First-principles data

Formula & Symmetry & experiment & Method & Result \\
\hline
NiCa2TeO6 & No. 14 & - & r²SCAN+U & heat capacity Cv at 50 K 22 J/(mol K); heat capacity Cv at 100 K 76 J/(mol K); heat capacity Cv at 200 K 153 J/(mol K); heat capacity Cv at 298 K 192 J/(mol K); heat capacity Cv at 600 K 232 J/(mol K); heat capacity Cv at 1000 K 243 J/(mol K) \\
In3Rh2Ba4 & No. 12 & - & r²SCAN & energy above the hull (EAH) 23 meV/atom; cohesive energy per atom 3.38 eV atom⁻¹; D(EF) 0.58 per eV per atom; band-structure Sommerfeld coefficient γ_band 12.42 mJ/(mol K²); density 6.08 g/cc \\
Zn8Pd2Ir & No. 71 & - & r²SCAN & energy above the hull (EAH) 26 meV/atom; cohesive energy per atom 2.80 eV atom⁻¹; D(EF) 0.30 per eV per atom; band-structure Sommerfeld coefficient γ_band 7.7 mJ/(mol K²); density 9.81 g/cc; E_form (SOC) -0.330 eV atom⁻¹ \\
β-MoGe2 & I4/mmm & - & PBEsol+DMFT & linear specific heat coefficient γ 1.317 mJ/(mol K²) \\
Nb4CuC2S4 & No. 156 & - & r²SCAN+rVV10 & energy above the hull (EAH) 35 meV/atom; cohesive energy per atom 6.31 eV atom⁻¹; D(EF) 0.28 per eV per atom; band-structure Sommerfeld coefficient γ_band 7.3 mJ/(mol K²); density 5.81 g/cc \\
alpha-tellurium dioxide (TeO2) & No. 92 & heat capacity = 63.9 J/(mol K) (298 K) & r²SCAN & heat capacity Cv at 50 K 12.9 J/(mol K); heat capacity Cv at 100 K 29.4 J/(mol K); heat capacity Cv at 200 K 49.5 J/(mol K); heat capacity Cv at 298 K 59.4 J/(mol K); heat capacity Cv at 600 K 69.9 J/(mol K); heat capacity Cv at 1000 K 72.9 J/(mol K) \\
copper germanate (CuGeO3) & No. 148 & - & r²SCAN & heat capacity Cv at 50 K 16.5 J/(mol K); heat capacity Cv at 100 K 40.5 J/(mol K); heat capacity Cv at 200 K 72.0 J/(mol K); heat capacity Cv at 298 K 90.5 J/(mol K); heat capacity Cv at 600 K 113.0 J/(mol K); heat capacity Cv at 1000 K 120.0 J/(mol K) \\
YNi4Si & Cmmm & - & r²SCAN & heat capacity Cv at 50 K 28.2 J/(mol K); heat capacity Cv at 100 K 79.8 J/(mol K); heat capacity Cv at 200 K 123.6 J/(mol K); heat capacity Cv at 298 K 136.8 J/(mol K); heat capacity Cv at 600 K 146.4 J/(mol K); heat capacity Cv at 1000 K 148.2 J/(mol K) \\
KO3 & I4/mcm & - & r²SCAN & lattice vibrational entropy at 50 K 16.0 J/(mol K); lattice vibrational entropy at 100 K 46.8 J/(mol K); lattice vibrational entropy at 200 K 91.6 J/(mol K); lattice vibrational entropy at 298 K 122.0 J/(mol K); lattice vibrational entropy at 600 K 182.0 J/(mol K); lattice vibrational entropy at 1000 K 230.4 J/(mol K) \\
La2ThSi6CN10 & Cmm2 & - & first-order quasi-harmonic phonons in HSE06 (with r²SCAN's k-mesh correction) & αL (directional avg., 300 K, HSE06) 3.3 ppm/°C; mean linear thermal expansion coefficient from 300 to 1000 K calculated with HSE06 4.6 ppm/°C; average Grüneisen parameter at 300 K (HSE06) 0.75; thermal pressure coefficient γV at 300 K calculated with HSE06 1.55 MPa/K; Reuss bound on the bulk modulus at 300 K calculated with the HSE06 hybrid functional 154.9 GPa; constant-pressure heat capacity Cp at 300 K (HSE06) 316 J/(mol K) \\
V2GeC & P63/mmc & Sommerfeld coefficient = 19 mJ/(mol K²) (MAX phase, low-temperature heat capacity) & r²SCAN & ΔSC 0.30 meV; superconducting gap spread 81 %; London penetration length 58 nm; coherence length ξ 160 nm; γ (with electron-phonon mass enhancement) 9.5 mJ/(K² mol of formula units); spin-summed density of states at the Fermi energy 0.68 per eV per atom \\
PtMn4Ta & No. 216 & - & PBEsol+DMFT & linear specific heat coefficient γ 22.974 mJ/(mol K²) \\
NiRh3 & No. 221 & - & PBEsol+DMFT & linear specific heat coefficient γ 31.948 mJ/(mol K²) \\
FeSi-type SnRh & - & - & r²SCAN & heat capacity Cv at 50 K 17.0 J/(mol K); heat capacity Cv at 100 K 35.6 J/(mol K); heat capacity Cv at 200 K 45.6 J/(mol K); heat capacity Cv at 298 K 47.8 J/(mol K); heat capacity Cv at 600 K 49.4 J/(mol K); heat capacity Cv at 1000 K 49.8 J/(mol K) \\
VCoGa2 & P4/mmm & - & r²SCAN & energy above the hull (EAH) 113 meV/atom; cohesive energy per atom 3.96 eV atom⁻¹; D(EF) 0.41 per eV per atom; band-structure Sommerfeld coefficient γ_band 3.92 mJ/(mol K²); density 8.11 g/cc \\
Ta3Sr2Ba5O15 & No. 79 & - & r²SCAN & energy above the hull (EAH) 25 meV/atom; cohesive energy per atom 6.38 eV atom⁻¹; D(EF) 0.36 per eV per atom; band-structure Sommerfeld coefficient γ_band 21.5 mJ/(mol K²); density 7.00 g/cc; E_form (SOC) -3.166 eV atom⁻¹ \\